DFT results

Ba2NiThO6 in Fm-3m, cubic by r2SCAN+U -> magnetic moment per formula unit 0.00 μB
δ-GaSe in P63mc by r2SCAN+rVV10 -> total magnetic moment per formula unit 0.00 μB
Cr2TaNbO8 in Imm2, orthorhombic by PBEsol -> magnetic moment per formula unit 0.00 μB
Ag2MnGeTe4 in I-42m, tetragonal by LDA (remark: not the ground state) -> total magnetic moment 4.56 μB per formula unit
Lu2RuO5 in C2/c, monoclinic by r2SCAN -> magnetic moment 0.00 μB/formula unit
CuIn5Se4S4 in F-43m by r2SCAN+rVV10 -> magnetic moment 0.00 μB/formula unit
Hf2Ti10Mo4N15 in I4/mmm, tetragonal by r2SCAN -> magnetic moment per formula unit 0.00 μB
Sc3Mg2Zr in P4/mmm, tetragonal by r2SCAN -> magnetic moment per formula unit 0.00 μB
KSbO2 in C2/c, monoclinic by r2SCAN -> total spin moment per formula unit 0.00 μB
Ba2HgWO6 in Fm-3m by HSE06 -> net magnetic moment per formula unit 0.00 μB
Ba2SnSi2O8 in P4bm by r2SCAN+U -> total magnetic moment 0.00 μB per formula unit
CaBiMgO2(AsO4) in Pnma by r2SCAN -> net moment 0.00 μB per formula unit
MgV3O8 in Cm, monoclinic by r2SCAN+U -> magnetic moment 1.00 μB per formula unit
FeNiP2S6 in C2, monoclinic by HSE06 (remark: other calculations of this phase find no net moment) -> net moment 2.0 μB per formula unit
Sr4FeO5 in Cmcm, orthorhombic by r2SCAN+U -> total magnetic moment per formula unit 0.00 μB
BaOsF6 in R-3 by HSE06 -> magnetic moment 2.0 μB/formula unit